{"compound": "Mn2MgCl6", "space_group": "Pnnm", "method": "r²SCAN+U+rVV10", "largest altermagnetic splitting [eV]": 0.34, "mean altermagnetic splitting [eV]": 0.067, "lead of the best altermagnetic order over the best other [meV per magnetic atom]": 0.7}
{"compound": "cobalt(II) oxide", "space_group": "P6_3/mmc", "method": "r²SCAN+U", "largest altermagnetic splitting [eV]": 0.16, "mean altermagnetic splitting [eV]": 0.013}
{"compound": "RuFeKF7", "space_group": "Imma", "method": "r2SCAN meta-GGA", "largest altermagnetic splitting [eV]": 0.21, "mean altermagnetic splitting [eV]": 0.052, "lead of the best altermagnetic order over the best other [meV per magnetic atom]": 7.3}
{"compound": "sodium manganese dioxide", "space_group": "I4_1/amd", "method": "r²SCAN+U", "largest altermagnetic splitting [eV]": 0.30, "mean altermagnetic splitting [eV]": 0.079}
{"compound": "MnZnF4", "space_group": "I4_1md", "method": "r²SCAN+U", "largest altermagnetic splitting [eV]": 0.23, "mean altermagnetic splitting [eV]": 0.064}
{"compound": "Fe2MnO2F4", "space_group": "P4_2/mnm", "method": "r²SCAN+U", "largest altermagnetic splitting [eV]": 0.47, "mean altermagnetic splitting [eV]": 0.179, "lead of the best altermagnetic order over the best other [meV per magnetic atom]": 17.6}
{"compound": "NiMoO(PO4)", "space_group": "C2/c", "method": "r²SCAN+U", "largest altermagnetic splitting [eV]": 0.59, "mean altermagnetic splitting [eV]": 0.140, "lead of the best altermagnetic order over the best other [meV per magnetic atom]": 10.6}
{"compound": "CuNiO2H2F2", "space_group": "P2_1", "method": "r²SCAN+rVV10", "largest altermagnetic splitting [eV]": 0.27, "mean altermagnetic splitting [eV]": 0.037, "lead of the best altermagnetic order over the best other [meV per magnetic atom]": 2.6}
{"compound": "VP2O7", "space_group": "Fdd2", "method": "r²SCAN+U", "largest altermagnetic splitting [eV]": 0.00, "mean altermagnetic splitting [eV]": 0.001, "lead of the best altermagnetic order over the best other [meV per magnetic atom]": 0.2}
{"compound": "Mn4BeSe5", "space_group": "I-4", "method": "r²SCAN+rVV10", "largest altermagnetic splitting [eV]": 0.16, "mean altermagnetic splitting [eV]": 0.035, "lead of the best altermagnetic order over the best other [meV per magnetic atom]": 3.3}
{"compound": "iron phosphate", "space_group": "Cmcm", "method": "r²SCAN+rVV10", "largest altermagnetic splitting [eV]": 0.18, "mean altermagnetic splitting [eV]": 0.030, "lead of the best altermagnetic order over the best other [meV per magnetic atom]": 8.6}
{"compound": "CuTlCl2F", "space_group": "Cmme", "method": "r²SCAN+rVV10", "largest altermagnetic splitting [eV]": 0.37, "mean altermagnetic splitting [eV]": 0.062, "lead of the best altermagnetic order over the best other [meV per magnetic atom]": -0.1}
{"compound": "manganese carbodiimide", "space_group": "Pnnm", "method": "r2SCAN meta-GGA", "largest altermagnetic splitting [eV]": 0.28, "mean altermagnetic splitting [eV]": 0.068, "lead of the best altermagnetic order over the best other [meV per magnetic atom]": 7.4}